Simulation summary

| compound | symmetry | case | method | result |
|---|---|---|---|---|
| RhPt8Pd2 intermetallic | C2/m, No. 12 | - | PBEsol | average DOS within approximately ±0.4 eV of the Fermi level 1.542 states/eV per atom; VRH shear modulus G 77.49 GPa; polycrystalline Young's modulus (Hill) 212.4 GPa; Poisson's ratio from the Hill-averaged bulk and shear moduli 0.371; longitudinal sound velocity v_l (polycrystalline) 4.438 km s⁻¹; transverse wave speed c_T in a polycrystalline solid 2.011 km s⁻¹ |
| Sr2Ir3AgGa4 intermetallic | P-4m2, No. 115 | neutral Ir vacancy (V_Ir) (4-fold site), 30-atom supercell | HISS | average DOS within approximately ±0.4 eV of the Fermi level 0.387 states/eV per atom |
| ruthenium gallium carbide RuGaC | P21/m, No. 11 | - | mBEEF | average DOS within approximately ±0.4 eV of the Fermi level 0.414 states/eV per atom |
| vanadium tantalum niobium carbide VTa3NbC5 | R3m, No. 160 | neutral Ta vacancy (Vac_Ta) (site 2 of 3), 40-atom supercell | N12 | average DOS within approximately ±0.4 eV of the Fermi level 0.344 states/eV per atom |
| ScV2Ga4 intermetallic | I4/mmm, No. 139 | neutral antisite vanadium on the Sc sublattice, 28-atom supercell | PBEsol | average DOS within approximately ±0.4 eV of the Fermi level 0.574 states/eV per atom; spin polarization near E_F 3.89 %; total magnetic moment per cell 0.679 μ_B; highest spin moment of any atom 1.079 μ_B |
| Ir5Sn7 intermetallic | I4mm, No. 107 | Bi substitutional on Sn (Bi_Sn) (site 1 of 3), 1/21 substitution | mBEEF | average DOS within approximately ±0.4 eV of the Fermi level 0.341 states/eV per atom |
| C40 TaSi2 | P6422 | Re substituting for Ta, 1 in 18 | vdW-DF-cx | average DOS within approximately ±0.4 eV of the Fermi level 0.289 states/eV per atom |
| tantalum selenide TaSe2 | P-6m2, No. 187 | Pt substitutional on Ta (Pt_Ta) (site 3 of 3), 25% Pt doping | LDA | average DOS within approximately ±0.4 eV of the Fermi level 0.591 states/eV per atom |